Computed values

Within PBEsol+DMFT, PdHf₂Si₂ (P4/mbm) is found to have an electronic heat capacity coefficient γ of 4.110 mJ/(mol K²).